Computed values

AgC3O5N5 (P21/c)
functional: r²SCAN
electron density of states mass: 13 m_e
effective density of conduction states at 300 K: 1.1e+21 per cm³
distance to the next conduction band: 0.00 eV
hole mass: 22 m_e
hole density of states mass: 19 m_e
effective density of valence states at 300 K: 2.1e+21 per cm³

Y2AtCl2 (C2/m)
functional: r2SCAN+rVV10
electron density of states mass: 3.1 m_e
effective density of conduction states at 300 K: 1.3e+20 per cm³
distance to the next conduction band: 0.02 eV
hole mass: 9.0 m_e
hole density of states mass: 10 m_e
effective density of valence states at 300 K: 8.2e+20 per cm³

ErP5O14 (Pnma)
functional: r²SCAN
electron density of states mass: 0.54 m_e
effective density of conduction states at 300 K: 9.9e+18 per cm³
distance to the next conduction band: 0.76 eV
hole mass: 12 m_e
hole density of states mass: 8.4 m_e
effective density of valence states at 300 K: 6.1e+20 per cm³

Nb2PaNa3N6 (C2/m)
functional: r²SCAN
electron density of states mass: 1.5 m_e
effective density of conduction states at 300 K: 4.7e+19 per cm³
distance to the next conduction band: 0.14 eV
hole mass: 1.4 m_e
hole density of states mass: 2.4 m_e
effective density of valence states at 300 K: 9.2e+19 per cm³